Crystal & Symmetry & Theory & Theoretical band gap [eV] \\
\hline
MoCrSi4 & Cmmm, #65 & r²SCAN & 0.00 \\